formula; symmetry; theory; result
Pd2NiAl; I4/mmm; r²SCAN; resistivity–mean free path product along the worst axis 14.8 ×10⁻¹⁶ Ω m²
ζ-Cu10Sn3; P6_3/m; r²SCAN; resistivity–mean free path product along the worst axis 14.5 ×10⁻¹⁶ Ω m²
LaNiZn11; C2/m; r²SCAN; resistivity–mean free path product along the worst axis 17.3 ×10⁻¹⁶ Ω m²
Mg4Pt2GaAl; P-6m2; r²SCAN; resistivity–mean free path product along the worst axis 35.9 ×10⁻¹⁶ Ω m²
PuRe2SiC; Cmcm; r²SCAN; resistivity–mean free path product along the worst axis 44.8 ×10⁻¹⁶ Ω m²
Y3PtGe3; C2/m; r²SCAN; resistivity–mean free path product along the worst axis 34.3 ×10⁻¹⁶ Ω m²
LaIr3B2; P6/mmm; r²SCAN; resistivity–mean free path product along the worst axis 23.4 ×10⁻¹⁶ Ω m²
Hf2CuAu; P4mm; r²SCAN; resistivity–mean free path product along the worst axis 19.3 ×10⁻¹⁶ Ω m²
FeZnSb2; P-3m1; r²SCAN; resistivity–mean free path product along the worst axis 22.9 ×10⁻¹⁶ Ω m²
Hf2ZnAl; Amm2; r²SCAN; resistivity–mean free path product along the worst axis 19.5 ×10⁻¹⁶ Ω m²
Ca11Au4Sn9; Cmmm; r²SCAN; resistivity–mean free path product along the worst axis 74.0 ×10⁻¹⁶ Ω m²
Y5PdIn4; P4/mmm; r²SCAN; resistivity–mean free path product along the worst axis 33.3 ×10⁻¹⁶ Ω m²
LaCo4Ga; P-6m2; r²SCAN; "resistivity–mean free path product along the worst axis 13.6 ×10⁻¹⁶ Ω m²; transport spin polarization 33 %"
Sc3ZnAl3Si2; P-62m; r²SCAN; resistivity–mean free path product along the worst axis 23.9 ×10⁻¹⁶ Ω m²
Zr2RuZn3; R-3m; r²SCAN; "resistivity–mean free path product along the worst axis 13.9 ×10⁻¹⁶ Ω m²; transport spin polarization -7 %"
NbNiGa; P-6m2; r²SCAN; resistivity–mean free path product along the worst axis 32.2 ×10⁻¹⁶ Ω m²